CaZnSi₂O₆ clinopyroxene | HSE06 with spin-orbit coupling where it matters, at 300 K | density-of-states mass of the electrons in HSE06: 0.42 mₑ